formula	symmetry	functional	elastic constant (C11) [GPa]	elastic constant (C12) [GPa]	elastic constant (C13) [GPa]	elastic constant (C33) [GPa]
Mg₃Ru₂Ga₃ intermetallic	P6̄2m	r²SCAN	187	80.6	57.3	187